DFT results

Task: estimate the PBEsol result for RhCo3 (P-6m2).
Answer: volume of the unit cell 45.23 Å³ and number of atoms in the cell 4

Task: estimate the optB88-vdW result for orthorhombic RuPdNiSi6 (Imm2).
Answer: volume of the unit cell (18 atoms) 275.2 Å³

Q: What does SCAN give for La3Si2 (P4/mbm)?
A: The conventional cell volume is 280.5 Å³ and the number of formula units Z is 2.

Task: estimate the r2SCAN result for tetragonal Sc5Ir4Si10 (P4/mbm).
Answer: unit cell volume (Z = 2) 622.1 Å³

Q: What does r2SCAN give for orthorhombic AlInCu (Ima2)?
A: The unit cell volume is 204.2 Å³, the number of atoms in the cell is 12 and the volume per atom is 17.01 Å³.

Task: estimate the r2SCAN result for monoclinic CsAgAc2F8 (P2/m).
Answer: unit cell volume 235.6 Å³ and number of atoms in the cell 12

Q: What does r2SCAN give for monoclinic Sr5CaAg4Li2 (C2/m)?
A: The volume of the unit cell is 738.7 Å³, the number of formula units Z is 2 and the volume per atom is 30.78 Å³.

Q: What does PET-MAD-S 1.6 (machine-learned potential) give for orthorhombic HfZrNbN3 (Imm2)?
A: The volume of the unit cell is 138.7 Å³ and the number of atoms in the cell is 12.

Task: estimate the PET-OMAD-S (machine-learned potential) result for rhombohedral Ga2Al5As4Bi3 (R3m).
Answer: cell volume V (hexagonal axes, 42 atoms) 1109 Å³ and volume per atom 26.41 Å³

Q: What does r2SCAN give for tetragonal SnBi2Te4 (I-4m2)?
A: The conventional cell volume is 496.0 Å³ and the number of atoms in the cell is 14.

Task: estimate the PBEsol result for trigonal Ca2H3Br (P-3m1) (remark: doubtful: it relaxed to a cell whose proportions differ from the given one's by over 8%).
Answer: unit cell volume 86.58 Å³, number of atoms in the cell 6 and volume per atom 14.43 Å³

Task: estimate the MACE-MPA-0+D3(BJ) (machine-learned potential) result for bct C (I4/mmm).
Answer: cell volume V 47.45 Å³ and number of atoms in the cell 8